compound & space group & functional & remark & result \\
\hline
Ni$_{12}$Fe$_{3}$Nb & #123 & r2SCAN & the magnetic order is undecided & total spin moment 0.00 μB per formula unit \\
NiCoFe$_{6}$ & #187 & PBEsol+SOC & another spin order may be lower & magnetic moment 17.23 μB per formula unit \\